When Na2SrGeS4 in R3c is calculated with r2SCAN meta-GGA, the volume of the unit cell (hexagonal axes, Z = 18) is 3372 Å³.